First-principles data

| crystal | symmetry | method | result |
|---|---|---|---|
| TiIn2Cl5 | #8 | r²SCAN+U+rVV10 | magnetisation 0.047 T |
| TiZr14Sc | #38 | r2SCAN | magnetisation 0.022 T; spin polarisation at Fermi level 2 % |
| Al6VHf | #123 | r2SCAN | magnetisation 0.009 T; spin polarisation at Fermi level -8 % |
| Ni14FeTi | #123 | r2SCAN | magnetisation 0.76 T; spin polarisation at Fermi level -73 % |
| Zn6Sc2La | #191 | r2SCAN | magnetisation 0.048 T; spin polarisation at Fermi level 28 % |
| Ni15Co2Sc2 | #166 | r2SCAN | magnetisation 0.58 T; spin polarisation at Fermi level -68 % |
| Fe4Co8Al3Si | R-3m | r2SCAN | magnetisation 1.36 T; spin polarisation at Fermi level 100 % |
| Au2Y6S | #14 | r2SCAN | magnetisation 0.059 T; spin polarisation at Fermi level 3 % |
| V2P5O16 | #13 | r2SCAN | magnetisation 0.11 T; spin polarisation at Fermi level 100 % |
| TlPu(AsO4)2 | C2/m | r²SCAN+U | magnetisation 0.17 T |
| GaCu2CaF8 | #12 | r²SCAN+U | magnetisation 0.076 T; spin polarisation at Fermi level -100 % |
| Pu3CaCs2O12 | #2 | r2SCAN | magnetisation 0.069 T |
| Sr2PtInO6 | Fm-3m | r2SCAN | magnetisation 0.087 T; spin polarisation at Fermi level -64 % |
| AlZnTi4O2 | #187 | r2SCAN | magnetisation 0.20 T; spin polarisation at Fermi level 23 % |
| OsTl3K2O6 | #12 | r2SCAN | magnetisation 0.056 T; spin polarisation at Fermi level 100 % |
| IrCo2Pa | #123 | r2SCAN | magnetisation 0.30 T; spin polarisation at Fermi level -69 % |